DFT results

crystal & space group & case & functional & remark & result & experimental value \\
\hline
Co(0001) coating on LaAlO$_3$(10$\bar{1}$4) & - & - & r²SCAN+rVV10 with HSE06 band edges & - & n-type Schottky barrier 1.49 eV & - \\
O$_8$Ti$_5$ & P1 & - & r²SCAN+U & - & calculated direct gap E$_g$^dir 0.87 eV & - \\
Pt2S3Se & P21/m & sheet, 2 layers & r²SCAN+D3(BJ) & - & cleaving energy 0.42 J/m^2 & - \\
CaSi$_2$ & P6$_3$mc & - & DFT (r2SCAN) & - & imaginary dielectric function ε$_2$ (interband only) at 3 eV 28; imaginary dielectric function ε$_2$ (interband only) at 5 eV 10 & - \\
InNaO$_6$Si$_2$ clinopyroxene(001) & - & 7.7 Å film & DFT (PBEsol) & - & calculated band gap 1.17 eV & - \\
AgHf & P4/nmm & - & DFT (r2SCAN) & - & number of electrons outside the atoms per formula unit 0.08 & - \\
ordered Cd$_{0.4}$Zn$_{0.6}$S$_{0.4}$Se$_{0.6}$ & Cm & - & DFT (r2SCAN) & - & atomic volume 23.8 Å³ per atom & - \\
InMo$_3$Te$_3$ & P6$_3$/m & - & hybrid DFT (HSE06) & - & calculated electronic band gap E$_g$ with SOC included 0.00 eV & band gap = 0 eV (a metal, no gap) \\
Mn$_2$Sb$_4$Zn$_3$ & P3m1 & - & r²SCAN+rVV10 & - & ρ 6.31 g/cc; energy above the lowest-energy combination of other phases 96 meV atom⁻¹; E$_{coh}$ per atom 2.61 eV per atom; total DOS at the Fermi energy 0.19 per eV per atom & - \\
Cu$_3$O$_5$Sr$_2$ & Cmmm & In-for-Sr substitution (InSr), 1 in 8 & optB88-vdW & doubtful: it includes the strain energy of another functional's geometry & substitutional energy 3.88 eV & - \\
MoNbO$_6$Pa & P$\bar{3}$1c & - & r²SCAN+U & - & formation energy relative to the convex hull 181 meV atom⁻¹; ρ 7.36 g/cc; formation energy with SOC -2.905 eV per atom & - \\
ZrGa$_2$/Ge(111) Schottky contact & - & - & DFT (r2SCAN) & - & interface energy 0.55 J/m^2 & - \\
InGa4As4Bi & Imm2 & - & DFT (r2SCAN) & - & lowest ω$_{opt}$(Γ) (< 0 if imaginary) 36.86 1/cm; mean phonon thermal conductivity κ$_{ph}$ at a temperature of 300 K 10.88 W/(m·K); average κ$_L$ at 300 K (isotopically pure) 10.99 W/(m·K) & - \\
Hf2SSe3 & P21/m & sheet, 1 layer & rVV10 & - & cleaving energy 0.38 J/m^2 & - \\
Hf$_2$PdRuSb$_2$ & I$\bar{4}$2d & at 600 K & DFT (r2SCAN) & - & κ$_L$ 6.0 W/(m·K); phonon thermal conductivity of the isotopically pure crystal 6.0 W/(m·K); κ$_{ph}$ with boundary scattering for 100 nm grains 4.1 W/(m·K); thermal diffusivity due to phonons 3.0 mm²/s; volumetric specific heat at constant volume 1.97 MJ/(m³ K); anharmonic phonon line width in % of frequency (heat-capacity-weighted average) 1.1 & - \\
EuO$_8$Se$_2$V & P$\bar{1}$ & - & DFT (r2SCAN) & - & formation energy relative to the convex hull 0.0 meV atom⁻¹; E$_{coh}$ per atom 4.75 eV per atom; ρ 5.01 g/cc & - \\